Mg2Ni3As (R-3m) was studied in SevenNet-0 (machine-learned potential), where its lowest zone-center optical phonon frequency (negative if imaginary) equals 91.62 cm^-1. Ca3O6W (P2_1/c) was studied in LDA, where its E_f equals -3.18 eV per atom. When Ca3O6W (P21/c) is measured, the formation enthalpy is -2933 kJ/mol (298 K). Sr3Cu2As4 (C2/m) was studied in r²SCAN, where its Vzz(Cu) equals -5.68 ×10²¹ V/m², its quadrupole asymmetry parameter for copper equals 0.91, its Cu NQCC (absolute value) equals 30.2 MHz and its highest Cu NQR frequency equals 17.1 MHz. Within HSE06, NiW7 (Im-3m) is found to have an E_f of 0.16 eV per atom. AsGd2O8V (I-4m2) was studied in r²SCAN, where its Vzz(V) equals -4.47 ×10²¹ V/m², its quadrupole asymmetry parameter for vanadium equals 0.00, its V NQCC (absolute value) equals 5.62 MHz, its highest V NQR frequency equals 1.20 MHz, its Vzz(As) equals -3.30 ×10²¹ V/m² and its quadrupole asymmetry parameter for arsenic equals 0.00. CaYIrGa (Amm2) was studied in r²SCAN, where its ε″ (interband, 0.5 eV) equals 47, its ε″ (interband, 0.75 eV) equals 45, its ε″ (interband, 1 eV) equals 42, its ε″ (interband, 1.25 eV) equals 30, its ε″ (interband, 1.5 eV) equals 25 and its ε″ (interband, 2 eV) equals 18. Cu3Mg2Pd3 (Pmmm) was studied in r²SCAN (remark: metallic, and in good metals electrons carry most of the heat), where its ratio of bulk to shear moduli (K/G) equals 2.41, its longitudinal wave velocity equals 4.94 km s⁻¹, its transverse sound velocity equals 2.55 km s⁻¹, its mean sound velocity vm equals 2.86 km s⁻¹, its Debye temperature equals 353 K and its glass limit of κ_lat equals 0.96 W m-1 K-1. AuSe2TeY4 (P2/m) was studied in r²SCAN+rVV10, where its ε″ (interband, 0.5 eV) equals 33, its ε″ (interband, 0.75 eV) equals 29, its ε″ (interband, 1 eV) equals 24, its ε″ (interband, 1.25 eV) equals 14, its ε″ (interband, 1.5 eV) equals 12 and its ε″ (interband, 2 eV) equals 8.2. half-Heusler HfPdSn was studied in r²SCAN, where its ν of the strongest IR band equals 189 cm^-1, its integrated intensity of the strongest infrared absorption band equals 388 km/mol, its total IR intensity equals 489 km/mol and its ωLO,max equals 206 cm^-1. TlInTeO6 (P321) was studied in r²SCAN, where its E_f equals -1.27 eV per atom. Be3Hg2S6Zn (P3m1) was studied in r²SCAN+SOC, where its effective mass of electrons equals 0.27 m0. Within r²SCAN, Fr2O7P2Sr (C2/c) is found to have a Vzz(Fr) of -16.5 ×10²¹ V/m², a quadrupole asymmetry parameter for francium of 0.90, a Vzz(Sr) of 5.41 ×10²¹ V/m², a quadrupole asymmetry parameter for strontium of 0.27, a Sr NQCC (absolute value) of 39.9 MHz and a highest Sr NQR frequency of 6.61 MHz. Within HSE06, a-Si14.7Ta10.8Al7.2O67.3 (remark: a learned potential made the glass) is found to have a calculated electronic band gap taking tail states into account of 4.792 eV. Within r²SCAN+rVV10, LiTlThCl6 (P-31c) is found to have a per-atom electron population of the occupied Tl(6s) states of 2.0, a mean energy of the filled thallium 6s states measured from the valence band edge of -2.70 eV, a per-atom electron population of the occupied Tl(6p) states of 0.7, a per-atom electron population of the occupied Th(6d) states of 2.0, a per-atom electron population of the occupied Th(5f) states of 0.6 and a mean energy of the filled thorium 5f states measured from the valence band edge of -1.60 eV. Zr2Al (I4/mcm) was studied in r²SCAN, where its ε″ (interband, 0.5 eV) equals 60, its ε″ (interband, 0.75 eV) equals 38, its ε″ (interband, 1 eV) equals 31, its ε″ (interband, 1.25 eV) equals 22, its ε″ (interband, 1.5 eV) equals 17 and its ε″ (interband, 2 eV) equals 20. Ba2Se4SnSr (P2/m) was studied in HSE06, where its calculated bandgap equals 2.35 eV. Within PET-OMAD-S (machine-learned potential), Ge4SnS3Se2 (Imm2) (remark: without LO-TO splitting) is found to have a top zone-centre optical mode of 257 cm^-1. Sb2Ga2NAs3 (P3m1) was studied in SevenNet-0 (machine-learned potential), where its V/N equals 24.1 Å^3/atom. Antisite terbium on the rubidium sublattice (TbRb) in O4Rb2TbY (P-3m1) was studied in r²SCAN with HSE06 band edges (remark: 4f levels left out), where its (2+/+) defect level above the top of the valence band equals 4.32 eV, its (2+/+) defect level below the bottom of the conduction band equals 0.98 eV, its (+/0) defect level above the top of the valence band equals 4.68 eV, its donor ionization energy (+/0) equals 0.62 eV, its acceptor ionization energy (0/-) equals 5.07 eV and its (0/-) defect level below the bottom of the conduction band equals 0.24 eV. C3OZr4 (Cmmm) was studied in PET-OMAD-S (machine-learned potential), where its bulk elastic modulus equals 208 GPa. AlRuTa (I4mm) was studied in PBEsol (remark: without LO-TO splitting), where its top zone-centre optical mode equals 337 cm^-1. Within r²SCAN, BaMg9Pt2 (I41/amd) is found to have a per-atom electron population of the occupied Ba(5p) states of 6.0, a barycentre of the filled part of the Ba 5p band referenced to the Fermi energy of -13.95 eV, a per-atom electron population of the occupied Pt(5d) states of 9.5 and a barycentre of the filled part of the Pt 5d band referenced to the Fermi energy of -3.25 eV. A tantalum-for-vanadium substitution (Ta_V) (site 1 of 2) in Nb2O11SrV2 (Cm) (1 in 4) was studied in HSE06, where its unit-cell parameter a equals 9.459 angstrom, its lattice parameter b equals 5.611 angstrom, its unit-cell parameter c equals 9.574 angstrom, its avg. dopant–NN distance (4 neighbors) equals 1.838 angstrom and its atomic volume change ΔΩ/Ω0 equals 1.429 %. I6Li3Y (C2) was studied in r²SCAN+rVV10, where its elastic stiffness C46 equals -1.0 GPa. GeORb2Se2 (C2/m) was studied in r²SCAN+rVV10 (remark: elastically unstable), where its density ρ equals 3.87 g/cc. Within r²SCAN+SOC, La substituting for Y (8-fold site) in Y5Ge3 (P63/mcm) (1 in 20) is found to have an electronic density of states near the Fermi level (within about 0.4 eV) of 0.533 states/eV per atom. Within HSE06, migration of the sodium interstitial in GaSb (zinc-blende, q = +1) is found to have an activation energy for 3D migration of 0.93 eV. tungsten bronze K2LaO15Ta5 was studied in r²SCAN, where its m*_DOS (electrons) equals 2.6 m0, its conduction band effective density of states Nc at room temperature equals 1.1e+20 cm^-3, its E_CB2 − E_CB1 equals 0.00 eV, its effective mass (holes) equals 3.5 m0, its mdh* equals 6.0 m0 and its Nv at room temperature equals 3.7e+20 cm^-3. Within r²SCAN+rVV10, MoO2Si (P3m1) (at 1 GPa) is found to have a V/N of 11.3 Å^3/atom. Ba3CaIrO6 (R-3c) was studied in r²SCAN shifted to the HSE06 gap, where its long-wavelength refractive index equals 2.25, its high-frequency dielectric constant equals 5.04, its optical constant n at 589 nm equals 1.79, its double refraction at long wavelengths equals 0.199, its birefringence Δn at 589 nm equals 0.326 and its direct optical absorption onset E_onset at 1 μm⁻¹ equals 1.53 eV. Cs2CaCu2Cl6 (C2/m) was studied in r²SCAN+rVV10, where its Ca NQCC (absolute value) equals 0.479 MHz, its highest Ca NQR frequency equals 0.097 MHz, its Vzz(Cu) equals 12.3 ×10²¹ V/m², its quadrupole asymmetry parameter for copper equals 0.01, its Cu NQCC (absolute value) equals 65.2 MHz and its highest Cu NQR frequency equals 32.6 MHz. CCo2Cr3Si (Fd-3m) was studied in PBEsol, where its net magnetization equals 0.33 Bohr magnetons per atom.